Simulation summary

We ran hybrid DFT (HSE06) on Hg2Ga4GeSiP8 [Pm] and found that its calculated energy gap is 1.93 eV.